First-principles data

Calculations on C18H14AuCl2PSe (No. 2) with r2SCAN+rVV10 yield a computed band-gap energy of 2.50 eV.
Calculations on AlHf2NZr (No. 63) with r2SCAN yield a bulk modulus B of 158 GPa.